With r²SCAN+rVV10, we obtain for a ZrS2/WSeS heterobilayer a binding energy between the layers of 15.5 meV Å⁻², a vertical distance between the layers of 3.30 Å and an interface dipole barrier of 0.0570 eV.
With r²SCAN+rVV10, we obtain for F-43m ScPtSb(110) on F-43m HfPdSn(110) a work of separation (WoS) of 3.71 J m-2, a shortest interfacial contact distance of 2.69 Å and a potential step due to the interface dipole of -0.21 eV.